Simulation summary

Task: estimate the r²SCAN result for Ca$_2$Mg$_3$Zn$_4$ (space group C2/m).
Answer: N_3d(E$_F$) of Ca in states/(eV·Ca atom) 0.70 and N_3d(E$_F$) of Zn in states/(eV·Zn atom) 0.006

Task: estimate the r²SCAN result for Cd$_6$RhO$_8$ (space group Fm$\bar{3}$m).
Answer: N_4d(E$_F$) of Cd in states/(eV·Cd atom) 0.014, N_4d(E$_F$) of Rh in states/(eV·Rh atom) 1.73 and N_2p(E$_F$) of O in states/(eV·O atom) 0.16

Task: estimate the r²SCAN result for Gd2RhAu (space group Amm2).
Answer: N_5d(E$_F$) of Gd in states/(eV·Gd atom) 0.72, N_4f(E$_F$) of Gd in states/(eV·Gd atom) 0.033, N_4d(E$_F$) of Rh in states/(eV·Rh atom) 0.22 and N_5d(E$_F$) of Au in states/(eV·Au atom) 0.055

Task: estimate the r²SCAN result for In$_3$Ga$_5$ (space group P4/mmm).
Answer: N_5s(E$_F$) of In in states/(eV·In atom) 0.14, N_5p(E$_F$) of In in states/(eV·In atom) 0.29, N_4s(E$_F$) of Ga in states/(eV·Ga atom) 0.13 and N_4p(E$_F$) of Ga in states/(eV·Ga atom) 0.28

Task: estimate the r²SCAN+rVV10 result for Ba6PtSb2N (space group P21/c).
Answer: N_5d(E$_F$) of Ba in states/(eV·Ba atom) 0.33, N_5d(E$_F$) of Pt in states/(eV·Pt atom) 0.010, N_5s(E$_F$) of Sb in states/(eV·Sb atom) 0.015, N_5p(E$_F$) of Sb in states/(eV·Sb atom) 0.082 and N_2p(E$_F$) of N in states/(eV·N atom) 0.092

Task: estimate the r²SCAN result for dhcp Al (space group P63/mmc).
Answer: N_3p(E$_F$) of Al in states/(eV·Al atom) 0.24

Q: What does r²SCAN give for ThAm$_2$O$_6$ (space group P$\bar{3}$m1)?
A: The N_6d(E$_F$) of Th in states/(eV·Th atom) is 0.023, the N_5f(E$_F$) of Th in states/(eV·Th atom) is 0.031, the N_6d(E$_F$) of Am in states/(eV·Am atom) is 0.039, the N_5f(E$_F$) of Am in states/(eV·Am atom) is 1.70 and the N_2p(E$_F$) of O in states/(eV·O atom) is 0.24.

Q: What does r²SCAN give for Cu$_{12}$Zn$_3$Ga (space group P4/mmm)?
A: The N_3d(E$_F$) of Cu in states/(eV·Cu atom) is 0.087, the N_3d(E$_F$) of Zn in states/(eV·Zn atom) is 0.006, the N_4s(E$_F$) of Ga in states/(eV·Ga atom) is 0.078 and the N_4p(E$_F$) of Ga in states/(eV·Ga atom) is 0.46.